Simulation summary

Within PBEsol+DMFT at 600 K with U = 6.5 eV, CaTi2O4 (space group Cmcm) (u: 6.5, double counting: following, bands: pbesol, kelvin: 600) is found to have a minimum of the magnetic-ion character at the VBM and at the CBM (DMFT, 0 if gapless or if the gap is set by a wide band) of 0.00 %.